First-principles data

When melt-quenched amorphous Ge–Te–Se (20 at.% Ge, 38 at.% Te and 42 at.% Se) is calculated with r2SCAN+rVV10 (remark: a learned potential made the glass), the phonon contribution to the entropy at 300 K is 5.35 k_B per atom and the zero point energy E_ZP is 23.7 meV atom⁻¹.

When Al2GeH2O6 [No. 15] is calculated with r²SCAN, the vibrational entropy S_vib at T = 50 K is 3 J/(mol K), the vibrational entropy S_vib at T = 100 K is 19 J/(mol K), the vibrational entropy S_vib at T = 200 K is 72 J/(mol K), the vibrational entropy S_vib at T = 298 K is 128 J/(mol K), the vibrational entropy S_vib at T = 600 K is 266 J/(mol K) and the vibrational entropy S_vib at T = 1000 K is 388 J/(mol K).

When O6Pd2Sr [No. 162] is calculated with PBEsol+DMFT, the Sommerfeld constant is 23.526 mJ/(mol K²).

We ran r²SCAN on Ga2IrRhY [No. 119] and found that its convex hull distance ΔE_hull is 13 meV atom⁻¹, its cohesive energy per atom is 5.32 eV atom⁻¹, its electronic DOS g(E_F) is 0.40 per eV per atom, its γ_band is 4.75 mJ/(mol K²), its D_calc is 9.84 g/cm3 and its spin-orbit-corrected formation energy per atom is -0.837 eV atom⁻¹.

When Mn3Si5Y2 [No. 8] is calculated with r²SCAN, the convex hull distance ΔE_hull is 43 meV atom⁻¹, the cohesive energy per atom is 4.67 eV atom⁻¹, the electronic DOS g(E_F) is 0.43 per eV per atom, the γ_band is 10.1 mJ/(mol K²) and the D_calc is 5.10 g/cm3.

We ran r²SCAN on tetragonal P2Zn3 and found that its vibrational entropy S_vib at T = 50 K is 25.5 J/(mol K), its vibrational entropy S_vib at T = 100 K is 65.5 J/(mol K), its vibrational entropy S_vib at T = 200 K is 128.5 J/(mol K), its vibrational entropy S_vib at T = 298 K is 172.0 J/(mol K), its vibrational entropy S_vib at T = 600 K is 255.5 J/(mol K) and its vibrational entropy S_vib at T = 1000 K is 318.0 J/(mol K). As measured, P2Zn3 (P42/nmc) has a standard entropy of 150.6 J/(mol K) (tetragonal, 298 K).

When MoSi4Ti [No. 22] is calculated with r2SCAN, harmonic, the upper edge divided by lower edge of the lowest-frequency gap in the r2SCAN phonon spectrum (set to 1 without a gap) is 1, the E_ZPE (r2SCAN) is 53.9 meV atom⁻¹ and the vibrational contribution to the entropy at 298 K using the r²SCAN functional is 120.0 J/(mol K).

When melt-quenched amorphous Zr–Al–N (50 at.% Zr, 19 at.% Al and 31 at.% N) is calculated with r²SCAN (remark: a learned potential made the glass), the phonon contribution to the entropy at 300 K is 2.93 k_B per atom and the zero point energy E_ZP is 51.2 meV atom⁻¹.